[Boltzmann equation in r²SCAN+U] ZrWO4 (I41/amd) (remark: without scattering by spins): r2SCAN+U anisotropy ratio (max/min) of the lattice thermal conductivity at 300 K = 1.02, lattice thermal conductivity along the least conductive direction at 300 K (r2SCAN+U) = 14.37 W/(m·K), orientation-averaged phonon thermal conductivity at T = 300 K from r²SCAN+U Boltzmann transport calculations = 14.48 W/(m·K)